Crystal & Space group & Case & Method & Result \\
\hline
Zn2PN3 & Cmc21 & neutral P vacancy, P-rich & r²SCAN & defect formation energy 7.70 eV \\
SrAl2(PO4)2F2 & P212121 & - & r²SCAN & bulk modulus 116 GPa \\